Calculated properties

DFT-r2SCAN predicts that Ac2AgIn3 (#8) has a calculated band gap of 0.00 eV. DFT-r2SCAN predicts that La2Pd6Sb3 (#189) (remark: metallic, and in good metals electrons carry most of the heat) has a bulk over shear modulus of 3.52, a longitudinal sound speed of 3.91 km/s, a transverse sound speed of 1.77 km/s, a mean sound speed of 2.00 km/s, a Debye temperature of 213 K and a minimum lattice thermal conductivity of 0.53 W/(m K).